[r2SCAN+D3(BJ)] SnTaZrTe6 [P3m1, No. 156]: unit cell volume (Z = 1) = 271.5 Å³, volume per atom = 30.17 Å³
[DFT (PBEsol)] Pb2SnCGe2 [I-4m2, No. 119]: unit cell volume = 311.6 Å³, number of formula units Z = 2
[rev-vdW-DF2] tungsten telluride [Pmn2_1, No. 31]: unit cell volume (Z = 4) = 312.5 Å³
[r2SCAN+rVV10] cesium hexachloroselenate(IV) [Fm-3m, No. 225]: unit cell volume (Z = 4) = 1064 Å³
[r2SCAN meta-GGA] Zr3GeC [Cmcm]: unit cell volume = 350.4 Å³, number of atoms in the cell = 20
[r2SCAN meta-GGA] Fe2AlB4 [Immm]: unit cell volume (14 atoms) = 114.1 Å³, volume per atom = 8.150 Å³
[PBE0] RhBO3 [R-3c, No. 167]: unit cell volume (hexagonal axes, Z = 6) = 267.0 Å³
[PET-OMat-S (machine-learned potential)] In4Fe3 [C2/m, No. 12]: unit cell volume = 273.4 Å³, number of atoms in the cell = 14, volume per atom = 19.53 Å³